LiBC2O4F2 [No. 63]
functional: r2SCAN
first-neighbor distance r(C–O): 1.21 angstrom
first-neighbor distance r(B–F): 1.37 angstrom
first-neighbor distance r(Li–F): 2.01 angstrom

Sc4AsP2Se [No. 10]
functional: r2SCAN
first-neighbor distance r(Sc–P): 2.63 angstrom
first-neighbor distance r(Sc–As): 2.73 angstrom
first-neighbor distance r(Sc–Se): 2.76 angstrom

YAgZnIn [F-43m]
functional: r2SCAN
first-neighbor distance r(Ag–In): 2.98 angstrom
first-neighbor distance r(Y–Ag): 2.98 angstrom
first-neighbor distance r(Y–Zn): 2.98 angstrom

ScZr2Ga9 [No. 123]
functional: r2SCAN
minimum Ga–Ga interatomic distance: 2.87 angstrom
first-neighbor distance r(Sc–Ga): 2.87 angstrom
first-neighbor distance r(Zr–Ga): 2.88 angstrom

Zr2Sb2S7 [No. 44]
functional: r2SCAN+rVV10
first-neighbor distance r(Sb–S): 2.49 angstrom
first-neighbor distance r(Zr–S): 2.50 angstrom

KBeAs [No. 62]
functional: r2SCAN
first-neighbor distance r(Be–As): 2.20 angstrom
first-neighbor distance r(K–Be): 3.27 angstrom

Cs5AuI4 [No. 87]
functional: r2SCAN+rVV10
first-neighbor distance r(Cs–Au): 3.64 angstrom
first-neighbor distance r(Cs–I): 3.78 angstrom

RbCuPu2Se4 [No. 63]
functional: r2SCAN+rVV10
first-neighbor distance r(Cu–Se): 2.44 angstrom
first-neighbor distance r(Pu–Se): 2.87 angstrom
first-neighbor distance r(Rb–Se): 3.33 angstrom

AuV2O6 [No. 2]
functional: r2SCAN+U
first-neighbor distance r(V–O): 1.67 angstrom
first-neighbor distance r(Au–O): 2.06 angstrom

Cs2La2CeS6 [No. 12]
functional: r2SCAN+rVV10
first-neighbor distance r(Ce–S): 2.73 angstrom
first-neighbor distance r(La–S): 2.89 angstrom
first-neighbor distance r(Cs–S): 3.52 angstrom

Sr2Zn(BO3)2 [No. 12]
functional: r2SCAN
first-neighbor distance r(B–O): 1.37 angstrom
first-neighbor distance r(Zn–O): 2.07 angstrom
first-neighbor distance r(Sr–O): 2.59 angstrom

Sc4MgAl3 [No. 123]
functional: r2SCAN
first-neighbor distance r(Sc–Al): 2.94 angstrom
first-neighbor distance r(Sc–Mg): 2.98 angstrom

FrRb2Ag3P2 [No. 166]
functional: r2SCAN+rVV10
first-neighbor distance r(Ag–P): 2.45 angstrom
first-neighbor distance r(Rb–P): 3.45 angstrom
first-neighbor distance r(Fr–Rb): 3.88 angstrom

Ra4AmO5 [No. 79]
functional: r2SCAN
first-neighbor distance r(Am–O): 2.21 angstrom
first-neighbor distance r(Ra–O): 2.74 angstrom

TlMnF4 [No. 15]
functional: r2SCAN+U
first-neighbor distance r(Mn–F): 1.84 angstrom
first-neighbor distance r(Tl–F): 2.65 angstrom

kaliochalcite (KCu2H3S2O10)
functional: r2SCAN
first-neighbor distance r(H–O): 0.98 angstrom
first-neighbor distance r(S–O): 1.45 angstrom
first-neighbor distance r(Cu–O): 1.95 angstrom
first-neighbor distance r(K–O): 2.73 angstrom

Mg5Pd10Si16 [F-43m]
functional: r2SCAN
minimum Si–Si interatomic distance: 2.36 angstrom
first-neighbor distance r(Pd–Si): 2.39 angstrom
first-neighbor distance r(Mg–Pd): 2.77 angstrom

Gd5CoSb2 [Pnma]
functional: r2SCAN+rVV10
first-neighbor distance r(Gd–Co): 2.68 angstrom
first-neighbor distance r(Gd–Sb): 3.15 angstrom

stage-2 lithiated graphite (LiC12)
functional: r2SCAN+rVV10
minimum C–C interatomic distance: 1.43 angstrom
first-neighbor distance r(Li–C): 2.34 angstrom

BaMo4O8(PO4)2 [No. 121]
functional: r2SCAN
first-neighbor distance r(P–O): 1.54 angstrom
first-neighbor distance r(Mo–O): 1.69 angstrom
first-neighbor distance r(Ba–O): 2.90 angstrom

Cs2RbHg3F12 [No. 5]
functional: r2SCAN
first-neighbor distance r(Hg–F): 2.01 angstrom
first-neighbor distance r(Cs–F): 2.87 angstrom
first-neighbor distance r(Rb–F): 2.89 angstrom

K2MnBr6 [No. 14]
functional: r2SCAN+U+rVV10
first-neighbor distance r(Mn–Br): 2.48 angstrom
first-neighbor distance r(K–Br): 3.33 angstrom

BaCaV2O7 [Pnma]
functional: r2SCAN
first-neighbor distance r(V–O): 1.64 angstrom
first-neighbor distance r(Ca–O): 2.29 angstrom
first-neighbor distance r(Ba–O): 2.66 angstrom

CaRuRhP2 [No. 119]
functional: r2SCAN
first-neighbor distance r(Rh–P): 2.35 angstrom
first-neighbor distance r(Ru–P): 2.35 angstrom
first-neighbor distance r(Ca–P): 3.08 angstrom

Ba2InTcO6 [Fm-3m]
functional: r2SCAN
first-neighbor distance r(Tc–O): 1.97 angstrom
first-neighbor distance r(In–O): 2.15 angstrom
first-neighbor distance r(Ba–O): 2.91 angstrom

Cu2CdSiSe4 [No. 121]
functional: r2SCAN
first-neighbor distance r(Si–Se): 2.30 angstrom
first-neighbor distance r(Cu–Se): 2.41 angstrom
first-neighbor distance r(Cd–Se): 2.66 angstrom

C24H22CuN4O8 [No. 2]
functional: r2SCAN+rVV10
first-neighbor distance r(N–Cu): 1.95 angstrom

C24H40O2 [No. 2]
functional: r2SCAN+rVV10
first-neighbor distance r(C–H): 1.09 angstrom
minimum C–C interatomic distance: 1.35 angstrom
first-neighbor distance r(C–O): 1.36 angstrom

SrMnF6 [No. 163]
functional: r2SCAN+U
first-neighbor distance r(Mn–F): 1.81 angstrom
first-neighbor distance r(Sr–F): 2.45 angstrom

MnTi2Te6 [P-3m1]
functional: r2SCAN+rVV10
first-neighbor distance r(Mn–Te): 2.69 angstrom
first-neighbor distance r(Ti–Te): 2.77 angstrom

YRuSi2 [No. 11]
functional: r2SCAN
first-neighbor distance r(Ru–Si): 2.33 angstrom
first-neighbor distance r(Y–Si): 2.93 angstrom

NbMoGe4 [No. 12]
functional: r2SCAN
first-neighbor distance r(Mo–Ge): 2.71 angstrom
first-neighbor distance r(Nb–Ge): 2.75 angstrom